HSE06 predicts that wurtzite HgS [P63mc] has a theoretical band gap of 0.46 eV. Experimentally, HgS (hexagonal, P3121) has a band gap of 2.0 eV (300 K).
HSE03 gives a 2D form of rhombohedral BiSbTe3 [#160] (1L) a theoretical band gap of 1.03 eV.
HISS gives tetragonal ZnCo3Al2 [#123] a theoretical band gap of 0.00 eV.
DD-r2SCANH predicts that tetragonal NaClF [#139] has a theoretical band gap of 5.85 eV.
DD-r2SCANH+SOC gives orthorhombic Pb3STeSe [#63] (remark: doubtful: the gap is so narrow that the bands may be crossed or inverted) a theoretical band gap of 0.10 eV.
r²SCAN gives tetragonal TiNbAs [#129] a theoretical band gap of 0.00 eV.
r²SCAN predicts that tetragonal ScW [#129] has a theoretical band gap of 0.00 eV.
HSE06 predicts that alpha-Bi2O3 (15 GPa) has a theoretical band gap of 2.84 eV. Experiment gives Bi2O3 (P21/c) at ambient pressure a band gap of 2.8 eV (approximate).
DD-RSH-CAM with spin-orbit coupling gives monoclinic SrTa2Si4O14 [#7] a theoretical band gap of 8.00 eV.
r2SCAN+U predicts that monoclinic BaCuBe2F8 [#12] has a theoretical band gap of 3.19 eV.
r²SCAN predicts that monoclinic Fe4ZnC [#15] has a theoretical band gap of 0.00 eV.